Formula, Space group, Functional, Remark, Result
1T-HfTe2, -, RPBE, it relaxed far from the starting structure, volume of the unit cell (Z = 1) 128.6 Å³
Ag2Cu3In, P-62m, DFT-PBEsol, -, volume of the unit cell (Z = 1) 88.86 Å³
La5AsS4, "I4/mmm, tetragonal", DFT-PBEsol, -, volume of the unit cell 505.8 Å³; number of formula units Z 2; volume per atom 25.29 Å³
Lu2Cu4O5, "P2_1/m, monoclinic", DFT-r2SCAN, -, volume of the unit cell (22 atoms) 302.3 Å³
RbYbH3, "Pm-3m, cubic", DFT-PBE, -, volume of the unit cell (5 atoms) 91.95 Å³; volume per atom 18.39 Å³
Y2ZnGa3Al4, "P-4m2, tetragonal", DFT-HSE06, -, volume of the unit cell 191.0 Å³; number of formula units Z 1
Zr2MoPd, P4/mmm, DFT (LDA), -, volume of the unit cell (4 atoms) 69.93 Å³; volume per atom 17.48 Å³
Ag6Pd, "R-3, rhombohedral", DFT-PBEsol, -, volume of the unit cell (hexagonal axes) 342.2 Å³; number of formula units Z 3
BaAlNiGe2, F222, DFT-HSE06, -, volume of the unit cell (20 atoms) 404.8 Å³
Rb4La3ScSe8, "R-3m, rhombohedral", r²SCAN+rVV10, -, volume of the unit cell (hexagonal axes) 1539 Å³; number of formula units Z 3
Hf2ZrSnS8, "Pm, monoclinic", rev-vdW-DF2, -, volume of the unit cell 270.0 Å³; number of formula units Z 1; volume per atom 22.50 Å³
VP4, "C2/m, monoclinic", PET-OMat-S (machine-learned potential), -, volume of the unit cell 157.5 Å³; number of atoms in the cell 10; volume per atom 15.75 Å³
Mn3Be, "Pm-3n, cubic", DFT-r2SCAN, -, volume of the unit cell (8 atoms) 95.84 Å³
KNaZn2Bi2, "P4mm, tetragonal", DFT-HSE06, -, volume of the unit cell 177.1 Å³; number of atoms in the cell 6
Th3Ir3PbSn2, "Amm2, orthorhombic", DFT-PBEsol, -, volume of the unit cell 403.2 Å³; number of atoms in the cell 18
TaNbSb2, Imm2, PET-MAD-S 1.6 (machine-learned potential), -, volume of the unit cell 171.3 Å³; number of formula units Z 2
diamond cubic Si, -, DFT-PBEsol, -, volume of the unit cell 160.3 Å³; number of atoms in the cell 8
LiZn2O3, "C2/c, monoclinic", DFT-r2SCAN, -, volume of the unit cell (Z = 8) 437.2 Å³; volume per atom 9.108 Å³
Ta3AsTe3, P63/m, DFT-r2SCAN, -, volume of the unit cell (Z = 2) 334.5 Å³
BiCu3O6, Cmmm, DFT-r2SCAN, -, volume of the unit cell (Z = 2) 223.8 Å³
Na2LaReN4, I-4, DFT-HSE06, -, volume of the unit cell (Z = 2) 281.9 Å³
SrLu2TiO6, "P2_1, monoclinic", DFT-r2SCAN, -, volume of the unit cell 250.6 Å³; number of formula units Z 2
ZrAgZnC2, "I-4m2, tetragonal", r²SCAN+D3(BJ)-ATM, -, volume of the unit cell 187.5 Å³; number of atoms in the cell 10; volume per atom 18.75 Å³
Hf2Pd3Cu, "P4mm, tetragonal", DFT-r2SCAN, -, volume of the unit cell (6 atoms) 98.28 Å³